Formula, Space group, Method, Result
Cu6 Ni1 Pt1, #123, r2SCAN+rVV10, average DOS within approximately ±0.2 eV of the Fermi level 0.501 states/eV per atom
Np2AmO6, P-3m1, r2SCAN, saturation magnetization 1.08 T; spin polarisation P(E_F) 100 %
Cd1 S1 Te4 Zn4, #44, GW (G₀W₀@r2SCAN), calculated minimum vertical gap between the valence and conduction bands 2.24 eV; quasiparticle weight at the valence band maximum 0.78; quasiparticle weight at the conduction band minimum 0.80; calculated band gap in the presence of spin-orbit coupling 2.05 eV; calculated minimum direct band gap with spin-orbit coupling 2.05 eV
Ba1 Bi1 F1 Se2, #129, AM05, calculated energy band gap 0.7 eV